Calculated properties

* Cs2Li2SrF7 (C2/m): DFT-HSE06 computed spin-resolved band gap (one channel) 8.74 eV
* SrPd2Al2 (P4/nmm): DFT-r2SCAN modulus of elasticity in shear 24.1 GPa, Young's modulus 66.2 GPa, Poisson ratio 0.37, D$_{calc}$ 5.87 g/cm³, bulk modulus of elasticity 85.8 GPa, universal anisotropy index A^U 0.70
* Zr$_4$GaGe (I422, tetragonal): DFT-r2SCAN compression modulus 119 GPa
* InCrSe3 (P21/m): r2SCAN+rVV10 shifted to the HSE06 gap computed blueshift of the absorption onset from the bandgap 0.58 eV, direct absorption onset at α = 10 μm⁻¹ 2.04 eV, optical absorption coefficient for vertical transitions at a wavelength of 589 nm 13 per μm, ideal solar cell efficiency for a 0.5 μm thick absorber with direct absorption only 16.6 %